{"compound": "CrB-type ScSi", "space_group": "Cmcm", "method": "RPA on RPBE's orbitals, for r²SCAN's lowest face", "surface formation energy calculated within the random-phase approximation (RPA) [J/m^2]": 1.43}